Simulation summary

Q: What does r2SCAN give for spinel Rh2CdO4?
A: The max. principal κ_L (300 K, BTE, r2SCAN) is 25.03 W/(m·K).

Q: What does r2SCAN give for Th3P4-type Th3As4 (temperature: 300)?
A: The max. principal κ_L (300 K, BTE, r2SCAN) is 3.30 W/(m·K), the lattice contribution to the thermal conductivity at 300 K (directional average, single isotope per element, r2SCAN + BTE) is 3.30 W/(m·K), the four-phonon contribution to the total scattering rate of heat-carrying phonons at 300 K (BTE, r2SCAN) is 3.8 %, the phonon MFP at 50% of cumulative κ_L at 300 K from the Boltzmann transport equation with r2SCAN is 29.3 nm, the phononic thermal conductivity κ_ph parallel to the crystallographic a axis at 300 K from the BTE at the r2SCAN level is 3.30 W/(m·K) and the b-axis lattice thermal conductivity at 300 K from the Boltzmann transport equation with r2SCAN is 3.30 W/(m·K).
As measured, it has a thermal conductivity of 5.44 W/(m K).

Task: estimate the r2SCAN+rVV10 result for KLaSn3Te5 [R3m] (temperature: 300).
Answer: max. principal κ_L (300 K, BTE, r2SCAN) 1.28 W/(m·K), lattice contribution to the thermal conductivity at 300 K (directional average, single isotope per element, r2SCAN + BTE) 1.10 W/(m·K), four-phonon contribution to the total scattering rate of heat-carrying phonons at 300 K (BTE, r2SCAN) 12.5 %, phonon MFP at 50% of cumulative κ_L at 300 K from the Boltzmann transport equation with r2SCAN 11.2 nm, phononic thermal conductivity κ_ph parallel to the crystallographic a axis at 300 K from the BTE at the r2SCAN level 1.28 W/(m·K) and b-axis lattice thermal conductivity at 300 K from the Boltzmann transport equation with r2SCAN 1.28 W/(m·K)

Q: What does r2SCAN give for BiPt2Sc2Sb [F-43m] (temperature: 300, grain: 50)?
A: The max. principal κ_L (300 K, BTE, r2SCAN) is 7.67 W/(m·K), the lattice contribution to the thermal conductivity at 300 K (directional average, single isotope per element, r2SCAN + BTE) is 7.69 W/(m·K), the four-phonon contribution to the total scattering rate of heat-carrying phonons at 300 K (BTE, r2SCAN) is 4.7 %, the phonon MFP at 50% of cumulative κ_L at 300 K from the Boltzmann transport equation with r2SCAN is 117.8 nm, the phononic thermal conductivity κ_ph parallel to the crystallographic a axis at 300 K from the BTE at the r2SCAN level is 7.67 W/(m·K) and the b-axis lattice thermal conductivity at 300 K from the Boltzmann transport equation with r2SCAN is 7.67 W/(m·K).

Task: estimate the r2SCAN+rVV10 result for Ga2Te5 [I4/m].
Answer: max. principal κ_L (300 K, BTE, r2SCAN) 4.27 W/(m·K)

Task: estimate the r2SCAN result for monoclinic ZnSiO3 pyroxene.
Answer: max. principal κ_L (300 K, BTE, r2SCAN) 5.98 W/(m·K)

Task: estimate the r2SCAN result for AuLuO2 [R-3m].
Answer: max. principal κ_L (300 K, BTE, r2SCAN) 8.31 W/(m·K)

Task: estimate the r2SCAN+rVV10 result for ordered GaAs0.75P0.25 [P-43m].
Answer: max. principal κ_L (300 K, BTE, r2SCAN) 39.45 W/(m·K)